Computed values

Within PET-OMAD-S+D3(BJ) (machine-learned potential), monoclinic scandium indium yttrium nitride (Sc₂InYN₄) (C2/m) is found to have a unit cell volume of 191.6 Å³ and a number of formula units Z of 2.
Within PET-MAD-S 1.6 (machine-learned potential), monoclinic Au₄Te₂SeS (Cm) is found to have a unit cell volume of 415.3 Å³ and a number of atoms in the cell of 16.
Within DFT (PBEsol), Co3NiSi4 (R3) is found to have a unit cell volume (hexagonal axes) of 257.7 Å³ and a number of formula units Z of 3.
hexagonal Rh₂Co₃Al₅ intermetallic (P6̄m2) was studied in PET-OMat-S (machine-learned potential), where its unit cell volume equals 140.7 Å³, its number of atoms in the cell equals 10 and its volume per atom equals 14.07 Å³.
Ba3SrZn4O8 (Pm) was studied in DFT (PBEsol), where its unit cell volume equals 236.2 Å³ and its number of formula units Z equals 1.
Within PET-OMat-S (machine-learned potential), orthorhombic Y₂Ir₂Cu intermetallic (Immm) is found to have a unit cell volume of 197.5 Å³ and a number of formula units Z of 2.
layered perovskite MnRb₂F₄ was studied in DFT (PBEsol), where its unit cell volume equals 247.2 Å³ and its number of formula units Z equals 2.
tetragonal Fe₃Rh₂Co₃Ga₂ intermetallic (P4mm) was studied in MACE-MPA-0 (machine-learned potential), where its unit cell volume equals 126.4 Å³, its number of atoms in the cell equals 10 and its volume per atom equals 12.64 Å³.
hexagonal LaRhIn intermetallic (P6̄2m) was studied in r2SCAN meta-GGA, where its unit cell volume equals 209.2 Å³ and its number of formula units Z equals 3.
hexagonal Cu₂Ca₂AsSb (P6̄m2) was studied in DFT (PBEsol), where its unit cell volume equals 125.9 Å³ and its number of formula units Z equals 1.
Within MACE-MPA-0 (machine-learned potential), orthorhombic Y₂AgGa intermetallic (Amm2) is found to have a unit cell volume of 196.1 Å³ and a number of formula units Z of 2.
Cr3Au5 (Cmmm) was studied in HSE06 hybrid DFT (remark: not the ground state), where its unit cell volume equals 277.7 Å³ and its number of atoms in the cell equals 16.